{"compound": "triclinic Mg2B2O5", "system": "Pm_Mg defect, lattice site 2i, frac. coords [0.23, 0.21, 0.35]", "method": "r²SCAN with HSE06 band edges", "E_ZPL (hole capture, initial charge 0) [eV]": 5.48, "Franck-Condon shift dFC for capture of a hole by a center of charge 0 [eV]": 1.75, "average phonon energy ⟨ħω⟩ for hole trapping at a defect of charge 0 [meV]": 98, "lower limit of the Huang-Rhys parameter for hole capture at q = 0": 17.9, "classical barrier for nonradiative hole capture in charge state 0 [eV]": 1.99, "peak emission energy Eem for hole capture at charge 0 (if radiative) [eV]": 3.73}
{"compound": "ZrSe3", "space_group": "P21/m", "system": "H_i defect", "method": "r²SCAN+rVV10 with HSE06 band edges", "remark": "further charges may be stable", "E_ZPL (hole capture, initial charge -1) [eV]": 0.87, "Franck-Condon shift dFC for capture of a hole by a center of charge -1 [eV]": 0.34, "peak emission energy Eem for hole capture at charge -1 (if radiative) [eV]": 0.53, "photoluminescence linewidth at 300 K for recombination of a valence-band hole with the defect in charge state -1 [eV]": 0.32}
{"compound": "Sr3Al2As4", "space_group": "C2/c", "system": "Cr_Al defect", "method": "r²SCAN+rVV10 with HSE06 band edges", "remark": "further charges may be stable", "no-phonon line energy for electron trapping by the defect in charge state 0 [eV]": 1.08, "lattice relaxation energy for electron capture by the 0 charge state [eV]": 0.27, "mean energy of the phonons coupled to electron capture by a center of charge 0 [meV]": 24, "lower bound on the HR factor for electron capture at charge 0": 11.4, "configuration-coordinate crossing-point barrier for electron capture by the 0 charge state [eV]": 0.59, "free-to-bound emission peak (radiative electron capture, initial q = 0) [eV]": 0.81}
{"compound": "kesterite Ag2ZnGeS4", "system": "V_Ge defect", "method": "r²SCAN with HSE06 band edges", "remark": "further charges may be stable", "no-phonon line energy for electron trapping by the defect in charge state +1 [eV]": 1.33, "lattice relaxation energy for electron capture by the +1 charge state [eV]": 0.74, "mean energy of the phonons coupled to electron capture by a center of charge +1 [meV]": 21, "configuration-coordinate crossing-point barrier for electron capture by the +1 charge state [eV]": 0.12, "free-to-bound emission peak (radiative electron capture, initial q = +1) [eV]": 0.59, "free-to-bound emission linewidth at 300 K (electron capture in charge state +1) [eV]": 0.47}
{"compound": "BaSi7N10", "space_group": "Pc", "system": "S on N's site, site 2a at 0.22 0.16 0.34", "method": "r²SCAN with HSE06 band edges", "remark": "further charges may be stable", "E_ZPL (hole capture, initial charge 0) [eV]": 4.04, "Franck-Condon shift dFC for capture of a hole by a center of charge 0 [eV]": 1.41, "average phonon energy ⟨ħω⟩ for hole trapping at a defect of charge 0 [meV]": 67, "lower limit of the Huang-Rhys parameter for hole capture at q = 0": 21.1, "classical barrier for nonradiative hole capture in charge state 0 [eV]": 1.23, "peak emission energy Eem for hole capture at charge 0 (if radiative) [eV]": 2.63}
{"compound": "ordered MgSn0.5Ge0.5P2", "space_group": "I-4", "system": "V_Sn defect", "method": "r²SCAN with HSE06 band edges", "remark": "further charges may be stable", "no-phonon line energy for electron trapping by the defect in charge state +1 [eV]": 1.51, "lattice relaxation energy for electron capture by the +1 charge state [eV]": 0.53, "free-to-bound emission peak (radiative electron capture, initial q = +1) [eV]": 0.98, "free-to-bound emission linewidth at 300 K (electron capture in charge state +1) [eV]": 0.40}
{"compound": "tilasite (CaMg(AsO4)F)", "system": "S_F defect", "method": "r²SCAN with HSE06 band edges", "remark": "further charges may be stable", "E_ZPL (hole capture, initial charge -1) [eV]": 3.59, "Franck-Condon shift dFC for capture of a hole by a center of charge -1 [eV]": 1.75, "average phonon energy ⟨ħω⟩ for hole trapping at a defect of charge -1 [meV]": 42, "classical barrier for nonradiative hole capture in charge state -1 [eV]": 0.48, "peak emission energy Eem for hole capture at charge -1 (if radiative) [eV]": 1.84, "photoluminescence linewidth at 300 K for recombination of a valence-band hole with the defect in charge state -1 [eV]": 0.78}
{"compound": "tetrabasic lead sulfate (Pb5O4(SO4))", "system": "Pb_i defect", "method": "r²SCAN with HSE06 band edges", "remark": "further charges may be stable", "E_ZPL (hole capture, initial charge 0) [eV]": 2.28, "Franck-Condon shift dFC for capture of a hole by a center of charge 0 [eV]": 0.75, "average phonon energy ⟨ħω⟩ for hole trapping at a defect of charge 0 [meV]": 29, "classical barrier for nonradiative hole capture in charge state 0 [eV]": 0.77, "peak emission energy Eem for hole capture at charge 0 (if radiative) [eV]": 1.52, "photoluminescence linewidth at 300 K for recombination of a valence-band hole with the defect in charge state 0 [eV]": 0.49}
{"compound": "ordered CuAlTe1.5Se0.5", "space_group": "C2", "system": "Cr_Cu defect", "method": "r²SCAN+rVV10 with HSE06 band edges", "no-phonon line energy for electron trapping by the defect in charge state +1 [eV]": 1.46, "lattice relaxation energy for electron capture by the +1 charge state [eV]": 0.12, "mean energy of the phonons coupled to electron capture by a center of charge +1 [meV]": 23, "lower bound on the HR factor for electron capture at charge +1": 5.3, "configuration-coordinate crossing-point barrier for electron capture by the +1 charge state [eV]": 3.68, "free-to-bound emission peak (radiative electron capture, initial q = +1) [eV]": 1.34}
{"compound": "LuBi(BO3)2", "space_group": "R-3", "system": "V_B defect", "method": "r²SCAN with HSE06 band edges", "no-phonon line energy for electron trapping by the defect in charge state -1 [eV]": 3.26, "lattice relaxation energy for electron capture by the -1 charge state [eV]": 3.27}
{"compound": "Bi2P4O13", "space_group": "C2/c", "system": "N_O defect, 4e (0, 0.27, 0.25)", "method": "r²SCAN with HSE06 band edges", "no-phonon line energy for electron trapping by the defect in charge state 0 [eV]": 4.38, "lattice relaxation energy for electron capture by the 0 charge state [eV]": 1.54, "mean energy of the phonons coupled to electron capture by a center of charge 0 [meV]": 92, "lower bound on the HR factor for electron capture at charge 0": 16.7, "configuration-coordinate crossing-point barrier for electron capture by the 0 charge state [eV]": 1.31, "free-to-bound emission peak (radiative electron capture, initial q = 0) [eV]": 2.84}
{"compound": "C13H8AgF3N2O3S2", "space_group": "P-1", "system": "H vacancy, site 2i at 0.47 0.64 0.51", "method": "r²SCAN+rVV10 with HSE06 band edges", "E_ZPL (hole capture, initial charge -1) [eV]": 2.34, "Franck-Condon shift dFC for capture of a hole by a center of charge -1 [eV]": 0.75, "average phonon energy ⟨ħω⟩ for hole trapping at a defect of charge -1 [meV]": 63, "classical barrier for nonradiative hole capture in charge state -1 [eV]": 0.85, "peak emission energy Eem for hole capture at charge -1 (if radiative) [eV]": 1.60, "photoluminescence linewidth at 300 K for recombination of a valence-band hole with the defect in charge state -1 [eV]": 0.56}